Formula; Functional; Remark; Work of separation [J/m²]
YScO3 (100) with a NbRh3 (110) overlayer; r2SCAN+rVV10; this method failed a lab check: work of separation; 2.41
InAs (110) with a LaRh (111) overlayer; r2SCAN+rVV10; this method failed a lab check: work of separation; 1.70